Computed values

| Formula | Symmetry | System | Theory | Frequency below which heat is carried (50%) [cm-1] | Frequency below which heat is carried (90%) [cm-1] |
|---|---|---|---|---|---|
| BaCoNb2O8 (barium cobalt niobium oxide) | P-1 | evaluated at temperature T = 300 K | r2SCAN+U | 51 | 479 |